When NiGaAlO4 [Imma] is calculated with Slack's formula on r2SCAN+U+rVV10's elastic constants, the κ_lat at 300 K from Slack's equation is 12.4 W m⁻¹ K⁻¹.
We ran Slack's formula on r2SCAN's elastic constants on rhombohedral KSc(CO₃)₂ [R3̄] and found that its κ_lat at 300 K from Slack's equation is 2.48 W m⁻¹ K⁻¹.